DFT results

compound; space group; system; theory; remark; result
Sr3Ni2Cu4P6; Immm; -; r²SCAN; -; "optical dielectric constant (real part, 633 nm) -2.0; imaginary part of the relative permittivity at 633 nm 7.3"
Nd(NO₃)₃·6H₂O; P-1; -; r2SCAN+rVV10; -; "n(O 2p) per atom summed over filled states 4.7; VBM-referenced center of mass of the occupied O 2p partial DOS -3.20 eV"
orthorhombic germanium disulfide; -; -; r2SCAN+rVV10; -; "elastic tensor component C11 56.1 GPa; elastic tensor component C12 12.3 GPa; elastic tensor component C13 19.7 GPa; elastic tensor component C22 72.4 GPa; elastic tensor component C23 7.6 GPa; elastic tensor component C33 23.5 GPa"
Ti2Se; P63/mmc; -; GGA-PBEsol; -; formation energy -0.8 eV per atom
Cd3ZnSe3Te; Pm; -2.4% biaxial strain in the (010) plane, other dimensions held; Stillinger-Weber (force field); -; lowest optical phonon frequency at Γ (imaginary shown as negative) 69.09 1/cm
2H-molybdenum diselenide; -; Fe dopant on a Mo site; HSE; further charges may be stable; "zero-phonon line (ZPL) for hole capture at q = -1 0.72 eV; E_rel (h⁺ capture at q = -1) 0.05 eV; emission maximum assuming radiative hole capture by a center of charge -1 0.68 eV; spectral width of the emission at T = 300 K (h⁺ capture, initial q = -1) 0.12 eV"
AlGaCu₂S₄; I-42m; -; r²SCAN; -; "average on-site force constant of Cu 69 N/m; average on-site force constant of Ga 172 N/m; average on-site force constant of Al 193 N/m; average on-site force constant of S 171 N/m"
Sr2CoRuO6; C2/m; -; r2SCAN+U shifted to the HSE06 gap; -; "long-wavelength index of refraction 2.58; electronic dielectric constant 6.64; index of refraction at 589 nm 2.99; long-wavelength refractive-index anisotropy 0.359; Δn(589 nm) 0.850; direct absorption edge (α = 1 μm⁻¹) 2.43 eV"
SnCdCu₂Te₄; I-42m; free holes; HSE06 + SOC; -; "thermopower at 300 K for a doping level of 1e+18 cm⁻³ 415 uV/K; thermopower at 300 K for a doping level of 1e+19 cm⁻³ 233 uV/K; thermopower at 300 K for a doping level of 1e+20 cm⁻³ 87 uV/K; thermopower at 300 K for a doping level of 1e+21 cm⁻³ 28 uV/K"
SnAu₄Sr; F-43m; -; r²SCAN; -; calculated band gap 0.0 eV
Y2ZnGeN4; I-4; on the lattice of Sc2ZnGeN4; PET-OMAD-S (machine-learned potential); -; lowest optical phonon frequency at Γ (imaginary shown as negative) 88.80 1/cm
TiNa₂Sb₂S₆; C2/m; -; r²SCAN; -; "magnitude of the Ti quadrupole coupling constant 14.9 MHz; highest NQR transition frequency for Ti 3.19 MHz; Sb-site V_zz 3.96 ×10²¹ V/m²; η of the EFG at Sb 0.18; magnitude of the Sb quadrupole coupling constant 52.0 MHz; highest NQR transition frequency for Sb 15.5 MHz"
SrGeSe₂; Cm; -; r²SCAN; -; conduction-band effective mass 0.55 m_e
P4mm PbTiO3(100) on P-4m2 Si3Ge(210) [diamond structure (310)]; -; -; r2SCAN+rVV10; -; "work of separation 1.34 J/m2; closest atomic contact across the interface 1.68 Å; interface dipole potential -1.10 eV"
MgS (magnesium sulfide); F-43m; -; HSE; -; calculated band gap 4.5 eV
SrIrO4; Pbcm; (102) surface, ending in O over O and O; r²SCAN; -; tensile surface stress τ averaged over in-plane directions 1.6 N/m